DFT-r2SCAN run on NiFeSi (space group Pnma) finished: volume = 11.1 Å³/atom